Simulation summary

Formula; Space group; Method; Result
HfScCu intermetallic; P4/nmm, no. 129; MACE-MPA-0 (machine-learned potential); "volume of the unit cell 116.7 Å³; number of formula units Z 2"
Ni7PtSn8 intermetallic; P-3m1, no. 164; r2SCAN meta-GGA; "conventional cell volume 279.3 Å³; number of formula units Z 1; volume per atom 17.45 Å³"
manganese tin fluoride MnSnF4; I4_1md, no. 109; r2SCAN meta-GGA; "unit cell volume 379.2 Å³; number of formula units Z 4"
cobalt zirconium germanide Co2ZrGe; Pnma, no. 62; r2SCAN meta-GGA; "unit cell volume 230.7 Å³; number of formula units Z 4; volume per atom 14.42 Å³"
hafnium tungsten selenide HfWSe4; P-3m1, no. 164; optB88-vdW; "unit-cell volume 284.4 Å³; number of atoms in the cell 12"
Ca3Ag3AsP2; P-6; GGA-PBEsol; conventional cell volume (Z = 1) 176.7 Å³
Sr2RhGa intermetallic; R3m, no. 160; SevenNet-l3i5 (machine-learned potential); unit cell volume (hexagonal axes, Z = 3) 411.0 Å³
rock-salt SrTe; Fm-3m; r2SCAN meta-GGA; "cell volume V 302.2 Å³; number of atoms in the cell 8"